DFT results

Within DFT (LDA), SnMgO2 [P4mm, #99] is found to have a unit cell volume of 66.94 Å³ and a number of formula units Z of 1.
Sr2Pd2Bi3 [C2/m, #12] was studied in r2SCAN+rVV10, where its cell volume equals 801.1 Å³ and its number of formula units Z equals 4.
Within DFT-r2SCAN, KNaLi2(SO4)2 [P212121, #19] is found to have a unit cell volume of 721.3 Å³, a number of formula units Z of 4 and a volume per atom of 12.88 Å³.
Within DFT-PBEsol, LiSrSb [P63/mmc, #194] is found to have a cell volume (6 atoms) of 163.2 Å³.
Within r2SCAN+rVV10, PdNiSi4 [R-3m] is found to have a unit cell volume (hexagonal axes) of 259.8 Å³ and a number of atoms in the cell of 18.
ordered Na0.5Li0.5YS2 [Cm, #8] was studied in DFT-r2SCAN, where its conventional cell volume (16 atoms) equals 342.5 Å³.
Within PBE+D3(BJ), InGa5Se6 [Cm] is found to have a cell volume V of 605.6 Å³ and a number of atoms in the cell of 24.
CaRhP [P63/mmc] was studied in DFT-r2SCAN, where its unit-cell volume (Z = 2) equals 117.1 Å³ and its volume per atom equals 19.51 Å³.
Within MS-B86bl, ScTaMoIr [F-43m, #216] is found to have a volume of the unit cell (Z = 4) of 263.3 Å³.
Within DFT-PBE, Ta3Nb4Ru7 [P4mm] is found to have a volume of the conventional unit cell (Z = 1) of 224.9 Å³.
La2CoMnO6 (lanthanum cobalt manganite) [C2/m, #12] was studied in r2SCAN+U, where its unit cell volume equals 235.8 Å³ and its number of atoms in the cell equals 20.
Within rMS-RPBEl, TaPt [Cmcm, #63] is found to have a unit-cell volume of 131.0 Å³ and a number of formula units Z of 4.
PbFCl [P63/mmc] was studied in SevenNet-l3i5 (machine-learned potential), where its unit cell volume (Z = 2) equals 131.4 Å³.
YZrSe3 [P21/m, #11] was studied in DFT-r2SCAN, where its unit cell volume equals 242.9 Å³, its number of formula units Z equals 2 and its volume per atom equals 24.29 Å³.
Within BEEF-vdW, LaIrZn [Imma] is found to have a cell volume V (Z = 4) of 239.2 Å³ and a volume per atom of 19.94 Å³.
Within DFT-r2SCAN, SrAg5Ga2 [Immm, #71] is found to have a volume of the unit cell of 326.6 Å³ and a number of formula units Z of 2.
Within PBE+U, CuFeV4O12 [C2, #5] is found to have a volume of the conventional unit cell of 506.5 Å³ and a number of atoms in the cell of 36.
Within DFT-HSE06, Y2O3 (yttrium oxide) [R-3c, #167] is found to have a unit-cell volume (hexagonal axes, Z = 6) of 434.4 Å³ and a volume per atom of 14.48 Å³.
Within DFT-r2SCAN, Sc2Mn3Al [P63/mmc, #194] is found to have a volume of the unit cell of 207.4 Å³, a number of atoms in the cell of 12 and a volume per atom of 17.28 Å³.
Within TM, CsK2Bi [Fm-3m, #225] is found to have a volume of the conventional unit cell of 656.6 Å³ and a number of formula units Z of 4.
simple cubic arsenic was studied in r2SCAN+D3(BJ), where its conventional cell volume equals 19.42 Å³ and its number of atoms in the cell equals 1.
Within r2SCAN+rVV10, K18BiP5 [P-6m2] is found to have a cell volume V of 861.1 Å³ and a number of formula units Z of 1.
Na2PdSn [F-43m, #216] was studied in DFT-r2SCAN, where its conventional cell volume equals 320.6 Å³, its number of atoms in the cell equals 16 and its volume per atom equals 20.04 Å³.
hcp gallium was studied in DFT-r2SCAN, where its unit cell volume (2 atoms) equals 35.98 Å³.
Within PET-OMAD-S (machine-learned potential), ordered Mg0.5Hg0.5S [Pmc21, #26] is found to have a cell volume (8 atoms) of 190.5 Å³ and a volume per atom of 23.82 Å³.
Within DFT-PBE, HfWS5 [I4mm, #107] is found to have a cell volume (Z = 2) of 490.5 Å³.
Ga3PAs2 [C2221] was studied in DFT-HSE06, where its conventional cell volume (24 atoms) equals 529.1 Å³ and its volume per atom equals 22.05 Å³.
C3H12GaN [R3m, #160] was studied in rev-vdW-DF2, where its cell volume (hexagonal axes, 51 atoms) equals 474.8 Å³ and its volume per atom equals 9.310 Å³.
TiFe3Co2 [Cmmm] was studied in DFT-PBE (remark: doubtful), where its unit-cell volume (12 atoms) equals 145.2 Å³.
Within DFT-r2SCAN, Ta4VW [Pmmm, #47] is found to have a unit cell volume of 203.1 Å³ and a number of formula units Z of 2.
Within r2SCAN+rVV10, Ni9As8 [Fm-3m, #225] is found to have a conventional cell volume of 1065 Å³ and a number of formula units Z of 4.
Within MACE-MPA-0 (machine-learned potential), Ti3Nb3Ir2 [R32, #155] is found to have a volume of the unit cell (hexagonal axes, Z = 3) of 393.0 Å³.